Calculated properties

Task: estimate the r2SCAN+U result for Sr$_2$Pb$_2$CuFeO$_6$ in Pmc2$_1$.
Answer: magnitude of the spin contribution to the iron magnetic moment in the presence of SOC 3.85 Bohr magnetons